Simulation summary

According to PBEsol+DMFT, MgHfNbC (P2/m) (SL with (m, n) = (1, 1)) has a Sommerfeld constant of 6.932 mJ/(mol K²).

At the PBEsol+DMFT level, Hf2NbSe2Te4 (P3m1) shows a Sommerfeld constant of 10.575 mJ/(mol K²).

At the PBEsol+DMFT level, the (100) facet of TiV2N (P4/nmm) (7.5 Å thick film) shows a Sommerfeld constant of 14.784 mJ/(mol K²).

At the PBEsol+DMFT level, a (10-10)-oriented film of Ti2Sn (~8 Å thick, outermost Sn replaced by Ga) shows a Sommerfeld constant of 16.641 mJ/(mol K²).

According to PBEsol+DMFT, the (100) facet of Zr4NiGe (I422) (6.5 Å thick film) has a Sommerfeld constant of 13.878 mJ/(mol K²).

According to PBEsol+DMFT, BaWNiAs2 (I-4m2) has a Sommerfeld constant of 9.770 mJ/(mol K²).

According to PBEsol+DMFT, Nb5Si3 (I4/mcm) (external pressure of 12 GPa) has a Sommerfeld constant of 7.504 mJ/(mol K²).

According to PBEsol+DMFT, body-centered cubic V (-2% (111) biaxial strain) has a Sommerfeld constant of 5.586 mJ/(mol K²). In experiments on unstrained V (bcc, Im-3m), the Sommerfeld coefficient is 9.8 mJ/(mol K²).

At the PBEsol+DMFT level, TaMoSe4 (Pm) shows a Sommerfeld constant of 7.014 mJ/(mol K²).

At the PBEsol+DMFT level, Ti (P6/mmm) shows a Sommerfeld constant of 2.175 mJ/(mol K²). Experimentally, Ti (P63/mmc) has a Sommerfeld coefficient of 3.3 mJ/(mol K²) (normal state).

According to PBEsol+DMFT, CaRhSi (P4/nmm) has a Sommerfeld constant of 3.411 mJ/(mol K²).

According to PBEsol+DMFT, CoPt (P4/nmm) (in the RuPt lattice) has a Sommerfeld constant of 67.66 mJ/(mol K²).

According to PBEsol+DMFT, Nb2SiC (P63/mmc) has a Sommerfeld constant of 3.252 mJ/(mol K²).

According to PBEsol+DMFT, YScPd2 (Fm-3m) has a Sommerfeld constant of 5.944 mJ/(mol K²).

At the PBEsol+DMFT level, Mo3MnIn2C2 (P3m1) shows a Sommerfeld constant of 34.632 mJ/(mol K²).

At the PBEsol+DMFT level, PdSi2 (I4/mmm) shows a Sommerfeld constant of 3.183 mJ/(mol K²).